DFT results

HSE06, on the structure from r2SCAN+rVV10 gives InSbTe3 (R3m) an optical dielectric constant ε_∞ calculated with HSE06 of 21.50.